| Formula | Space group | Theory | Result | observed |
|---|---|---|---|---|
| monoclinic La2MnCrO6 | C2/m | r2SCAN+U | theoretical density 6.64 g/cm³; E_hull (compound itself excluded from the hull) 21 meV/atom | - |
| orthorhombic AuInTeSe | Pbam | PBEsol | theoretical density 7.55 g/cm³ | - |
| BaB2O4 | R3c | r2SCAN | theoretical density 3.83 g/cm³; crystal binding energy relative to isolated atoms 6.58 eV atom⁻¹ | density 3.84 g/cm³ (β, single crystal, at 273 or 293 K) |
| Na2Ta2O5 | P42/mmc | r2SCAN | theoretical density 6.66 g/cm³; E_hull (compound itself excluded from the hull) 158 meV/atom; crystal binding energy relative to isolated atoms 6.13 eV atom⁻¹; total density of states (TDOS) at EF 0.25 per eV per atom | - |